Calculated properties

AuSn5Ge (Cm)
functional: r2SCAN
cell volume (28 atoms): 752.1 Å³

Ba3Ir2Ga (P-31m)
functional: r2SCAN
cell volume (12 atoms): 374.2 Å³

ZrFe5 (F-43m)
functional: EAM (force field)
cell volume (24 atoms): 304.1 Å³

Li2ClBr (P3m1)
functional: PBEsol
cell volume: 89.09 Å³
number of formula units Z: 1